ZrW₂(111) [Fd3̄m]/Mg₃Sb₂(0001) [P3̄m1] junction
functional: r2SCAN+rVV10
shortest distance across: 2.83 Å
interface dipole: 2.22 eV